{"formula": "monoclinic CsRb5Br6", "sg": "#12", "xc": "r²SCAN+rVV10", "elastic constant (C44) [GPa]": 13.0, "elastic constant (C55) [GPa]": 13.0, "elastic constant (C66) [GPa]": 8.2, "elastic constant (C15) [GPa]": -6.9, "elastic constant (C25) [GPa]": 6.9, "elastic constant (C35) [GPa]": 0.0}
{"formula": "trigonal Ca2Mg12Ga7", "sg": "#147", "xc": "DFT-r2SCAN", "elastic constant (C15) [GPa]": 1.4}
{"formula": "cubic La12Ni6P", "sg": "#204", "xc": "DFT-r2SCAN", "elastic constant (C11) [GPa]": 40.4, "elastic constant (C12) [GPa]": 31.1, "elastic constant (C44) [GPa]": 0.3}
{"formula": "tetragonal AgPbSeF", "sg": "#129", "xc": "DFT-r2SCAN", "elastic constant (C11) [GPa]": 102, "elastic constant (C12) [GPa]": 48.6, "elastic constant (C13) [GPa]": 49.6, "elastic constant (C33) [GPa]": 74.0, "elastic constant (C44) [GPa]": 23.2, "elastic constant (C66) [GPa]": 25.5}
{"formula": "tetragonal Nb4GeB", "sg": "#124", "xc": "DFT-r2SCAN", "elastic constant (C11) [GPa]": 357, "elastic constant (C12) [GPa]": 118, "elastic constant (C13) [GPa]": 142, "elastic constant (C33) [GPa]": 332, "elastic constant (C44) [GPa]": 143, "elastic constant (C66) [GPa]": 139}
{"formula": "orthorhombic Hg2CdTeSe2", "sg": "#36", "xc": "r²SCAN+rVV10", "elastic constant (C44) [GPa]": 11.0, "elastic constant (C55) [GPa]": 10.7, "elastic constant (C66) [GPa]": 10.8}
{"formula": "tetragonal Zr2PdPtCu2In2", "sg": "#115", "xc": "DFT-r2SCAN", "elastic constant (C11) [GPa]": 225, "elastic constant (C12) [GPa]": 81.7, "elastic constant (C13) [GPa]": 135, "elastic constant (C33) [GPa]": 171, "elastic constant (C44) [GPa]": 69.7, "elastic constant (C66) [GPa]": 18.0}
{"formula": "monoclinic LaCoC2", "sg": "#9", "xc": "DFT-r2SCAN", "elastic constant (C44) [GPa]": 58.4, "elastic constant (C55) [GPa]": 57.6, "elastic constant (C66) [GPa]": 82.6, "elastic constant (C15) [GPa]": -2.1, "elastic constant (C25) [GPa]": 3.0, "elastic constant (C35) [GPa]": 1.6}
{"formula": "YPtZn2Al", "sg": "Imm2", "xc": "DFT-r2SCAN", "elastic constant (C11) [GPa]": 114, "elastic constant (C12) [GPa]": 82.1, "elastic constant (C13) [GPa]": 100, "elastic constant (C22) [GPa]": 131, "elastic constant (C23) [GPa]": 89.6, "elastic constant (C33) [GPa]": 144}
{"formula": "monoclinic LaCoIr", "sg": "#12", "xc": "DFT-r2SCAN", "elastic constant (C46) [GPa]": 12.5}
{"formula": "herderite (CaBe(PO4)F)", "xc": "DFT-r2SCAN", "elastic constant (C46) [GPa]": -3.9}
{"formula": "tetragonal HfTi2Pd4Sb4", "sg": "#121", "xc": "DFT-r2SCAN", "elastic constant (C11) [GPa]": 157, "elastic constant (C12) [GPa]": 97.7, "elastic constant (C13) [GPa]": 95.6, "elastic constant (C33) [GPa]": 152, "elastic constant (C44) [GPa]": 50.3, "elastic constant (C66) [GPa]": 57.0}
{"formula": "orthorhombic Li2B3O4F3", "sg": "#19", "xc": "DFT-r2SCAN", "elastic constant (C44) [GPa]": 32.9, "elastic constant (C55) [GPa]": 15.0, "elastic constant (C66) [GPa]": 9.2}
{"formula": "tetragonal LaSc4Al5", "sg": "#123", "xc": "DFT-r2SCAN", "elastic constant (C11) [GPa]": 85.9, "elastic constant (C12) [GPa]": 63.9, "elastic constant (C13) [GPa]": 65.2, "elastic constant (C33) [GPa]": 99.3, "elastic constant (C44) [GPa]": 81.3, "elastic constant (C66) [GPa]": 86.6}
{"formula": "tetragonal BaSr4Ca3", "sg": "#123", "xc": "DFT-r2SCAN", "elastic constant (C11) [GPa]": 26.1, "elastic constant (C12) [GPa]": -1.0, "elastic constant (C13) [GPa]": 11.6, "elastic constant (C33) [GPa]": 15.1, "elastic constant (C44) [GPa]": 11.9, "elastic constant (C66) [GPa]": 0.2}
{"formula": "tetragonal AgAl3As2Se2", "sg": "#115", "xc": "DFT-r2SCAN", "elastic constant (C11) [GPa]": 118, "elastic constant (C12) [GPa]": 28.7, "elastic constant (C13) [GPa]": 52.0, "elastic constant (C33) [GPa]": 95.2, "elastic constant (C44) [GPa]": 28.1, "elastic constant (C66) [GPa]": 19.0}
{"formula": "triclinic C14H12Cl6Si2", "sg": "#2", "xc": "r²SCAN+rVV10", "elastic constant (C45) [GPa]": 1.5, "elastic constant (C46) [GPa]": -1.3, "elastic constant (C56) [GPa]": -1.9}
{"formula": "Sr2YMg9", "sg": "R-3m", "xc": "DFT-r2SCAN", "elastic constant (C11) [GPa]": 55.3, "elastic constant (C12) [GPa]": 24.8, "elastic constant (C13) [GPa]": 19.6, "elastic constant (C33) [GPa]": 64.3, "elastic constant (C44) [GPa]": 20.3, "elastic constant (C14) [GPa]": 2.7}
{"formula": "C7H7ClCoN2O4", "sg": "C2/c", "xc": "r²SCAN+rVV10", "elastic constant (C44) [GPa]": 1.1, "elastic constant (C55) [GPa]": 17.7, "elastic constant (C66) [GPa]": 1.8, "elastic constant (C15) [GPa]": -14.7, "elastic constant (C25) [GPa]": -2.3, "elastic constant (C35) [GPa]": -5.2}
{"formula": "tetragonal YAg4Al2", "sg": "#139", "xc": "DFT-r2SCAN", "elastic constant (C11) [GPa]": 154, "elastic constant (C12) [GPa]": 96.0, "elastic constant (C13) [GPa]": 54.3, "elastic constant (C33) [GPa]": 202, "elastic constant (C44) [GPa]": 31.3, "elastic constant (C66) [GPa]": 30.3}
{"formula": "tetragonal Mg8CuZn4", "sg": "#87", "xc": "DFT-r2SCAN", "elastic constant (C16) [GPa]": -8.2}
{"formula": "Ag2GeTeS2", "sg": "Imm2", "xc": "r²SCAN+rVV10 and r²SCAN", "elastic constant (C44) [GPa]": 20.3, "elastic constant (C55) [GPa]": 14.9, "elastic constant (C66) [GPa]": 5.3}
{"formula": "tetragonal Sc5CN4", "sg": "#87", "xc": "DFT-r2SCAN", "elastic constant (C16) [GPa]": -2.8}
{"formula": "orthorhombic Nb8Ir", "sg": "#69", "xc": "DFT-r2SCAN", "elastic constant (C11) [GPa]": 265, "elastic constant (C12) [GPa]": 140, "elastic constant (C13) [GPa]": 187, "elastic constant (C22) [GPa]": 303, "elastic constant (C23) [GPa]": 145, "elastic constant (C33) [GPa]": 277}